Q: What does r²SCAN give for BaZnO<sub>2</sub> (space group Pnma, no. 62)?
A: The convex hull distance ΔE<sub>hull</sub> is 42 meV/atom, the cohesive energy is 4.52 eV per atom and the mass density is 5.97 g/cc.

Task: estimate the r2SCAN+U result for K3CaCr2O8H (space group C2/m).
Answer: convex hull distance ΔE<sub>hull</sub> 67 meV/atom and mass density 2.84 g/cc

Q: What does r2SCAN+rVV10 give for SnGe<sub>2</sub>Te<sub>3</sub> (space group P-3m1, no. 164)?
A: The convex hull distance ΔE<sub>hull</sub> is 36 meV/atom, the cohesive energy is 3.29 eV per atom, the mass density is 6.43 g/cc and the formation energy E<sub>f</sub> calculated with spin–orbit coupling (SOC) is -0.095 eV per atom.

Task: estimate the r2SCAN+U result for CsCoHP<sub>3</sub>O<sub>10</sub> (space group C2, no. 5).
Answer: convex hull distance ΔE<sub>hull</sub> 0.0 meV/atom and mass density 3.17 g/cc

Task: estimate the r2SCAN+rVV10 result for SbH<sub>4</sub>PO<sub>4</sub>F<sub>6</sub> (space group C2/c, no. 15).
Answer: convex hull distance ΔE<sub>hull</sub> 0.0 meV/atom, cohesive energy 4.03 eV per atom, mass density 3.15 g/cc and formation energy E<sub>f</sub> calculated with spin–orbit coupling (SOC) -2.004 eV per atom

Task: estimate the r²SCAN result for RaCaOsO6 (space group P312).
Answer: convex hull distance ΔE<sub>hull</sub> 20 meV/atom, cohesive energy 5.22 eV per atom, mass density 5.94 g/cc and formation energy E<sub>f</sub> calculated with spin–orbit coupling (SOC) -2.026 eV per atom

Experimentally, Na3AlP2 (Ibam) has a density of 1.94 g/cm³ (orthorhombic, calculated from X-ray cell).
Q: What does r²SCAN give for Na<sub>3</sub>AlP<sub>2</sub> (space group Ibam, no. 72)?
A: The convex hull distance ΔE<sub>hull</sub> is 0.0 meV/atom, the cohesive energy is 2.92 eV per atom and the mass density is 1.96 g/cc.

Task: estimate the r2SCAN+rVV10 result for CaAgBiSe<sub>3</sub> (space group P2<sub>1</sub>/m, no. 11).
Answer: convex hull distance ΔE<sub>hull</sub> 80 meV/atom, cohesive energy 3.59 eV per atom, mass density 6.44 g/cc and formation energy E<sub>f</sub> calculated with spin–orbit coupling (SOC) -0.869 eV per atom

Q: What does r2SCAN+U give for Rb2UBr4F2 (space group No. 12)?
A: The convex hull distance ΔE<sub>hull</sub> is 28 meV/atom and the mass density is 4.51 g/cc.

Q: What does r2SCAN+U give for Sr<sub>2</sub>FeSbO<sub>6</sub> (space group C2/m, no. 12)?
A: The convex hull distance ΔE<sub>hull</sub> is 0.0 meV/atom, the mass density is 5.97 g/cc and the formation energy E<sub>f</sub> calculated with spin–orbit coupling (SOC) is -2.459 eV per atom.

Task: estimate the r2SCAN+U result for CsBa<sub>2</sub>Co<sub>2</sub>F<sub>11</sub> (space group I-4m2, no. 119).
Answer: convex hull distance ΔE<sub>hull</sub> 0.0 meV/atom and mass density 4.45 g/cc

Q: What does r2SCAN+rVV10 give for C<sub>16</sub>H<sub>28</sub>N<sub>2</sub>NiO<sub>10</sub>S<sub>4</sub> (space group P-1, no. 2)?
A: The convex hull distance ΔE<sub>hull</sub> is 133 meV/atom, the cohesive energy is 4.49 eV per atom and the mass density is 1.75 g/cc.

Task: estimate the r2SCAN+rVV10 result for K<sub>3</sub>NbS<sub>4</sub> (space group Pnma, no. 62).
Answer: convex hull distance ΔE<sub>hull</sub> 0.0 meV/atom, cohesive energy 4.18 eV per atom and mass density 2.45 g/cc

Task: estimate the r²SCAN result for Sm3BiO7 (space group Cmcm) (remark: 4f levels left out).
Answer: convex hull distance ΔE<sub>hull</sub> 0.0 meV/atom, mass density 7.94 g/cc and formation energy E<sub>f</sub> calculated with spin–orbit coupling (SOC) -2.888 eV per atom

Task: estimate the r2SCAN+rVV10 result for C<sub>16</sub>H<sub>14</sub>CuN<sub>8</sub> (space group P2<sub>1</sub>/c, no. 14).
Answer: convex hull distance ΔE<sub>hull</sub> 197 meV/atom, cohesive energy 5.08 eV per atom and mass density 1.81 g/cc

Q: What does r²SCAN give for BaGa<sub>2</sub>Ge<sub>2</sub>O<sub>8</sub> (space group C2/c, no. 15)?
A: The convex hull distance ΔE<sub>hull</sub> is 16 meV/atom, the cohesive energy is 5.14 eV per atom and the mass density is 4.44 g/cc.

Q: What does r²SCAN give for La2FeN3 (space group C2/c)?
A: The convex hull distance ΔE<sub>hull</sub> is 0.0 meV/atom, the cohesive energy is 5.68 eV per atom and the mass density is 6.85 g/cc.

Task: estimate the r2SCAN+U result for K2USi6O15 (space group C2/c).
Answer: convex hull distance ΔE<sub>hull</sub> 0.0 meV/atom and mass density 3.53 g/cc

Q: What does r2SCAN+U give for Sc<sub>3</sub>VO<sub>6</sub> (space group R-3, no. 148)?
A: The convex hull distance ΔE<sub>hull</sub> is 3 meV/atom and the mass density is 4.07 g/cc.

Task: estimate the r2SCAN+rVV10 result for ordered SeI<sub>0.5</sub>Br<sub>0.5</sub> (space group C2/c, no. 15).
Answer: convex hull distance ΔE<sub>hull</sub> 84 meV/atom, cohesive energy 2.05 eV per atom, mass density 4.18 g/cc and formation energy E<sub>f</sub> calculated with spin–orbit coupling (SOC) 0.032 eV per atom

Q: What does r²SCAN give for K3GaF6 (space group R-3)?
A: The convex hull distance ΔE<sub>hull</sub> is 0.0 meV/atom, the cohesive energy is 4.13 eV per atom and the mass density is 3.09 g/cc.

Task: estimate the r²SCAN result for BaMgB12 (space group Fm-3m).
Answer: convex hull distance ΔE<sub>hull</sub> 79 meV/atom, cohesive energy 5.83 eV per atom and mass density 3.29 g/cc

Task: estimate the r2SCAN+U result for AgNiF<sub>3</sub> (space group Cmcm, no. 63).
Answer: convex hull distance ΔE<sub>hull</sub> 7 meV/atom and mass density 6.15 g/cc

Q: What does r²SCAN give for Na<sub>2</sub>LaNpO<sub>6</sub> (space group P2<sub>1</sub>/c, no. 14)?
A: The convex hull distance ΔE<sub>hull</sub> is 53 meV/atom, the cohesive energy is 5.52 eV per atom, the mass density is 5.91 g/cc and the formation energy E<sub>f</sub> calculated with spin–orbit coupling (SOC) is -2.812 eV per atom.

Task: estimate the r²SCAN result for NaAgTcF<sub>6</sub> (space group P-31c, no. 163).
Answer: convex hull distance ΔE<sub>hull</sub> 13 meV/atom, cohesive energy 4.07 eV per atom and mass density 4.26 g/cc

Q: What does r2SCAN+rVV10 give for C<sub>9</sub>H<sub>12</sub>N<sub>2</sub>O<sub>3</sub> (space group P-1, no. 2)?
A: The convex hull distance ΔE<sub>hull</sub> is 158 meV/atom, the cohesive energy is 4.77 eV per atom and the mass density is 1.49 g/cc.

Task: estimate the r2SCAN+rVV10 result for CsTlZn2Cl8 (space group R-3).
Answer: convex hull distance ΔE<sub>hull</sub> 26 meV/atom, cohesive energy 2.85 eV per atom, mass density 3.92 g/cc and formation energy E<sub>f</sub> calculated with spin–orbit coupling (SOC) -1.423 eV per atom

Task: estimate the r2SCAN+rVV10 result for CsNaThCl<sub>6</sub> (space group P-31c, no. 163).
Answer: convex hull distance ΔE<sub>hull</sub> 58 meV/atom, cohesive energy 4.22 eV per atom, mass density 3.04 g/cc and formation energy E<sub>f</sub> calculated with spin–orbit coupling (SOC) -2.424 eV per atom

Q: What does r2SCAN+U give for MgMn5Cr(PO4)6 (space group P1)?
A: The convex hull distance ΔE<sub>hull</sub> is 47 meV/atom and the mass density is 3.41 g/cc.

Task: estimate the r²SCAN result for NdAlH<sub>6</sub> (space group R-3m, no. 166) (remark: 4f levels left out).
Answer: convex hull distance ΔE<sub>hull</sub> 0.0 meV/atom and mass density 3.99 g/cc

Q: What does r2SCAN+rVV10 give for CaSc<sub>2</sub>Te<sub>4</sub> (space group Cmcm, no. 63)?
A: The convex hull distance ΔE<sub>hull</sub> is 41 meV/atom, the cohesive energy is 4.49 eV per atom, the mass density is 5.13 g/cc and the formation energy E<sub>f</sub> calculated with spin–orbit coupling (SOC) is -1.531 eV per atom.

Q: What does r2SCAN+rVV10 give for PbIn<sub>4</sub>S<sub>7</sub> (space group Pmn2<sub>1</sub>, no. 31)?
A: The convex hull distance ΔE<sub>hull</sub> is 76 meV/atom, the cohesive energy is 3.63 eV per atom, the mass density is 4.55 g/cc and the formation energy E<sub>f</sub> calculated with spin–orbit coupling (SOC) is -0.676 eV per atom.